[r2SCAN+U] Cl2F4Rb2W (C2/m): mean Bader basin volume V_Bader of Rb = 26.7 Å³, mean Bader basin volume V_Bader of W = 11.8 Å³, mean Bader basin volume V_Bader of Cl = 31.7 Å³, mean Bader basin volume V_Bader of F = 16.8 Å³
[r2SCAN with spin–orbit coupling] FeMoPtRh (I-4m2): magnetic polarization J (spin only) = 0.51 T
[DFT (r2SCAN)] AgCu2PS4 (Pmn21): distance to the convex hull = 0.0 meV per atom, E_coh = 3.57 eV atom⁻¹, density = 4.43 g/cm³
[GFN1-xTB (tight binding)] Mo2S2Se4W (Cm): wavenumber of the lowest-lying optical phonon at the Brillouin zone centre (negative if imaginary) = 81.08 1/cm
[r2SCAN with HSE06 band edges] BaGa4O7 (Pmn21), Cl on O's site, site 4b at 0.13 0.72 0.86, in the growth that favours it most (remark: further charges may be stable): defect formation energy of the +1 charge state for EF at the valence band edge = -2.22 eV, defect formation energy of the -1 charge state for EF at the valence band edge = 6.84 eV
[r2SCAN+U] CuF6Mn (R-3): effective mass of electrons = 4.30 m₀
[hybrid DFT (HSE06)] Sr2MgTe3 (P-3m1), P3m1 order with 17% unlike pairs: relative energy taking the P-3m1 atomic ordering with 33% unlike-species pairs as zero = 5.294 meV per atom
[DFT (r2SCAN)] B2MgO5Sr (10-1) surface (P21/c), outermost layer O, subsurface a half layer of B4O4, O, O and Mg: change in distance of the outermost O atoms from the slab midplane on relaxation = -0.84 Å
[hybrid DFT (HSE06)] Ba3BiO9Ru2 (001) surface (C2/c), outermost layer a half layer of Bi, subsurface O, from the bulk band edges: surface electron affinity = 2.4 eV
[optB88-vdW] Pt3TeS3Se2 (P3m1): average volume per atom = 21 Å³/atom
[r2SCAN+U] BaCl8Na2Pu (P2/m): distance to the convex hull = 68 meV per atom, density = 3.22 g/cm³
[DFT (r2SCAN)] IrNi2S4 (Imma): magnetic moment per atom = 0.1 μ_B/atom
[HSE06 with spin–orbit coupling] silver orthotellurate (R-3): thermopower S (undoped, a direction, 900 K) = -415 μV K⁻¹, Seebeck coefficient Sc of the undoped material at 900 K = -492 μV K⁻¹
[DFT (r2SCAN)] F6PdRu (R-3): average volume per atom = 13 Å³/atom
[r2SCAN+rVV10] Cl8NpRb2 (P-1): distance between nearest chlorine atoms = 2.04 Å, Np–Cl nearest-neighbor distance = 2.58 Å, Rb–Cl nearest-neighbor distance = 3.30 Å
[DFT (r2SCAN)] Mg6PtAu5 (Immm): D(EF) with spin-orbit interaction = 0.30 per eV per atom
[DFT (r2SCAN)] Cr2MoV3 (P4/mmm): largest on-site spin moment (sphere-integrated) = 1.68 μ_B
[DFT-LDA] cubic potassium metatantalate, -2.4% uniaxial strain along [001]: average high-frequency dielectric constant = 5.473, isotropically averaged refractive index n(λ → ∞) = 2.339, extraordinary minus ordinary refractive index = -0.017; vs lab value: unstrained KTaO3 (Pm-3m): electronic permittivity 4.592; unstrained KTaO3 (cubic, Pm-3m): refractive index 2.24 (single crystal, at 623 nm)
[DFT (PBEsol)] CoNiSi4 (Pmmn), +3% biaxial strain in the (100) plane, other dimensions held: N(E) within ~0.4 eV of EF = 0.230 states/eV per atom, strain-induced change in total energy = 27.41 meV per atom, mean biaxial stress (tension positive) = 10.78 GPa
[r2SCAN+U+rVV10] CoF12O4S2Sb2 (P-1): average Co Bader charge = 1.58 e, average Sb Bader charge = 3.40 e, average S Bader charge = 2.54 e, average O Bader charge = -1.24 e, average F Bader charge = -0.71 e
[r2SCAN+rVV10 with HSE06 band edges] Pm-3m PrMg(100) on Pmn21 Cu3PSe4(010) (remark: this method failed a lab check: a barrier's change between two metals on one substrate; 4f levels left out): electron Schottky barrier = 0.535 eV, hole Schottky barrier = 0.536 eV
[DFT (r2SCAN)] Mg2N2Sr (P-3m1): Mg quadrupolar coupling constant CQ (absolute value) = 4.94 MHz, highest nuclear quadrupole resonance frequency of magnesium = 1.48 MHz, Vzz(N) = 0.29 ×10²¹ V/m², electric field gradient asymmetry η at the nitrogen nucleus = 0.00, N quadrupolar coupling constant CQ (absolute value) = 0.146 MHz, highest nuclear quadrupole resonance frequency of nitrogen = 0.109 MHz
[hybrid DFT (HSE06)] C6CuFeN6Rb2 (I4/mmm): high-frequency dielectric constant = 2.77, refractive index = 1.66, birefringence = 0.049, reflectance in the transparent region below the gap = 0.062, electronic polarizability = 24.2 Å³ per formula unit
[rVV10] C2H8CdI2N4S2 (P21/c): formation energy = -0.4 eV atom⁻¹